Crystal, Space group, Method, Result
PtNb2Zr, P4_2/mmc, LDA, volume of the conventional unit cell 140.2 Å³; number of atoms in the cell 8; volume per atom 17.52 Å³
Ir6RuFe2, P-1, r²SCAN, cell volume V (Z = 1) 123.6 Å³
ordered MoSSe0.5Te0.5, P3m1, PBE+D3(BJ), unit cell volume (6 atoms) 116.0 Å³; volume per atom 19.33 Å³
ordered AlAs0.5Sb0.5, R3m, LAK, volume of the unit cell (hexagonal axes) 324.8 Å³; number of atoms in the cell 12
AlAg2Ca3, P4/mmm, r2SCAN+SOC, cell volume 151.4 Å³; number of formula units Z 1; volume per atom 25.23 Å³
layered perovskite MoSr2O4, I4/mmm, PBEsol, unit cell volume (14 atoms) 193.3 Å³
cubic SnCsCl3, Pm-3m, BEEF-vdW, volume of the unit cell (Z = 1) 183.9 Å³
ReVSr2O6, Fm-3m, r²SCAN, volume of the unit cell (40 atoms) 480.0 Å³
HfLu2CaO6, P-1, r²SCAN, cell volume 249.4 Å³; number of atoms in the cell 20; volume per atom 12.47 Å³
Cd2Ti2B3, P-3m1, r2SCAN+rVV10, unit-cell volume 174.4 Å³; number of atoms in the cell 14
AlAuHf, P-6m2, r²SCAN, unit cell volume 109.3 Å³; number of atoms in the cell 6
Ag3LiNa2C6, R32, PBEsol, "unit cell volume (hexagonal axes, Z = 3) 704.7 Å³"
Hf3TiNi4Ge4, Pm, r²SCAN, unit cell volume (12 atoms) 177.5 Å³
Mn2VTi3C, F-43m, r²SCAN, unit cell volume 1518 Å³; number of atoms in the cell 112
TaInSr2O6, Fm-3m, r²SCAN, unit cell volume (40 atoms) 549.0 Å³; volume per atom 13.72 Å³
GaRh3O6, Pc, r²SCAN, volume of the unit cell 207.4 Å³; number of atoms in the cell 20
ilmenite-type ZnSiO3, -, HSE06, "volume of the unit cell (hexagonal axes, 30 atoms) 269.1 Å³; volume per atom 8.970 Å³"
TaAs, P-62m, LAK, unit cell volume (Z = 3) 123.2 Å³
ordered ZnSe0.4Te0.6, Imm2, Stillinger-Weber (force field), cell volume V 521.8 Å³; number of atoms in the cell 20
Al2InPSb2, P3m1, r²SCAN, unit-cell volume (Z = 1) 168.5 Å³
In3GaAs3Bi, Cm, LDA, conventional cell volume (Z = 2) 448.1 Å³
ZrPbBa2O5, Imm2, HSE06, unit cell volume 333.9 Å³; number of formula units Z 2
Ga4Ir2CoY, R-3m, r²SCAN, "volume of the unit cell (hexagonal axes, Z = 3) 383.8 Å³; volume per atom 15.99 Å³"
Pd2Si5GeP4, P1, r²SCAN, cell volume V 209.4 Å³; number of formula units Z 1
RhLaSi2, Cmcm, r²SCAN, unit-cell volume 309.1 Å³; number of atoms in the cell 16
oP10-CrB4, -, PBEsol, volume of the conventional unit cell 72.17 Å³; number of formula units Z 2
LiSbO3, R-3, PET-OMAD-S+D3(BJ) (machine-learned potential), "volume of the unit cell (hexagonal axes, Z = 6) 329.5 Å³; volume per atom 10.98 Å³"
IrRh6Sc, P4/mmm, r²SCAN, volume of the conventional unit cell (Z = 1) 114.6 Å³
Ti4RhAl7, Pmmm, PBE, unit cell volume 188.2 Å³; number of formula units Z 1; volume per atom 15.69 Å³
GaNiY, Pnma, r²SCAN, volume of the conventional unit cell 213.9 Å³; number of atoms in the cell 12; volume per atom 17.82 Å³
Al3BC3, P6_3, r²SCAN, conventional cell volume 146.7 Å³; number of atoms in the cell 14
PbSiH2F8, C2/m, r2SCAN+rVV10, unit cell volume (24 atoms) 276.7 Å³